Calculated properties

Crystal, Symmetry, Functional, Remark, Result
ThLa3O6I, Cmcm, DFT (r2SCAN), -, total spin moment per formula unit 0.00 μB
Sc3LuLi4C2O4, R-3m, DFT (r2SCAN), -, magnetic moment 0.00 μB/formula unit
TaFe2, P63/mmc, DFT (r2SCAN), -, net magnetic moment 4.31 μB per formula unit
Ga5Pt3Pr2, Ibam, DFT (r2SCAN), 4f moments left out, magnetic moment 0.00 μB per formula unit
CuHg2AlSe4, I-4, DFT (r2SCAN), -, total magnetic moment per formula unit 0.00 Bohr magnetons
Mn3AlC, Pm-3m, DFT (r2SCAN), -, total magnetic moment 0.00 μB per formula unit
Cr3B2, P4/mbm, DFT-PBEsol, -, total magnetic moment per formula unit 0.00 Bohr magnetons
AgNdSeTe, R-3m, hybrid DFT (HSE06), another spin order may be lower, magnetic moment 3.0 μB per formula unit
AlCuCaP2, P3m1, r2SCAN+rVV10, -, magnetic moment 0.00 μB/formula unit
AlZn3Tb4, Im-3m, DFT (r2SCAN), 4f moments left out, total spin moment 0.00 μB/formula unit
Er3Dy2S7, C2/m, DFT (r2SCAN), 4f moments left out, total magnetic moment 0.00 μB per formula unit
BeMgP2S6, P-31c, HSE06+D3, -, total magnetic moment per formula unit 0.00 μB
CsNa4Ba, F-43m, DFT (r2SCAN), -, magnetic moment 0.00 μB per formula unit
Mo2CaO4, Pmmn, r2SCAN+U, -, net moment 0.00 μB/formula unit
Ni3CoFe8, P-3m1, DFT-PBEsol, another spin order may be lower, total spin moment 21.67 μB per formula unit
AcKS2, Fd-3m, r2SCAN+rVV10, -, total moment μ_tot 0.00 μB per formula unit